First-principles data

Formula	Space group	Theory	Result
Ir4P3N5	P1	N12	cell volume V (12 atoms) 133.4 Å³; volume per atom 11.12 Å³
orthorhombic LaBi2 intermetallic	#58	r2SCAN+rVV10	unit cell volume 384.0 Å³; number of formula units Z 4; volume per atom 32.00 Å³
tetragonal YSbO4	#88	MACE-MPA-0 (machine-learned potential)	unit cell volume 312.0 Å³; number of atoms in the cell 24
tetragonal mercury fluoride (HgF)	#139	PET-OMat (a learned potential that was trained on PBE), at its own relaxed structure and not DFT's	unit-cell volume (8 atoms) 162.5 Å³
gamma-MgAgSb	-	DFT (r2SCAN)	volume of the unit cell (Z = 4) 275.5 Å³
hexagonal AuPd intermetallic	#187	DFT (PBEsol)	unit-cell volume (2 atoms) 31.55 Å³
orthorhombic ordered HfTiCdAl0.5Ga0.5	#25	DFT (PBEsol)	cell volume 285.2 Å³; number of atoms in the cell 16
trigonal cerium titanium oxide (CeTi2O6)	#162	DFT (r2SCAN)	unit cell volume 109.1 Å³; number of formula units Z 1; volume per atom 12.12 Å³
Sn2CSi5	Cm	DFT (PBE)	cell volume (Z = 2) 337.8 Å³
orthorhombic Y3Cu8Zn3 intermetallic	#71	DFT (r2SCAN)	unit cell volume (Z = 2) 446.9 Å³; volume per atom 15.96 Å³
orthorhombic MgGa2SiN4	#25	DFT (PBEsol)	unit cell volume 88.60 Å³; number of formula units Z 1
trigonal HgBe3S3Te	#156	DFT (PBEsol)	volume of the unit cell 149.4 Å³; number of formula units Z 1
tetragonal PtNi2CuTi4 intermetallic	#99	hybrid DFT (HSE06)	unit cell volume 112.7 Å³; number of formula units Z 1
Au3Cu2BiIn2Sn	P3m1	PBE+D3(BJ)	cell volume V 197.4 Å³; number of atoms in the cell 9
orthorhombic Ru2CuAl3 intermetallic	#38	DFT-LDA	cell volume (Z = 2) 157.8 Å³
MgGeP2	I-42d	DFT (r2SCAN)	volume of the unit cell (16 atoms) 351.8 Å³